At the N12 level, NaHSe in P4mm (remark: doubtful: it includes the strain energy of another functional's geometry) shows a relative total energy (P4/nmm phase taken as zero) of 32.36 meV per atom.